First-principles data

Formula, Symmetry, Method, Remark, Total spin moment [μB/formula unit]
alpha-GeTe, -, r2SCANh, -, 0.00
α-PbSnF4, -, r2SCAN, -, 0.00
AuNbI6, R-3, r2SCAN, -, 0.00
I2 O6 Se1, C2/c, r2SCAN+rVV10, -, 0.00
Co1 Cr1 Mo1 P3, P6_3mc, r2SCAN, -, 0.00
Au1 Fe7, Im-3m, r2SCAN, -, 19.73
Cd2 Mn1 Ni1 Zn4, P4/mmm, vdW-DF-cx, another spin order may be lower, 3.13
Sc3CoAu2, P4/mmm, PBEsol, -, 0.47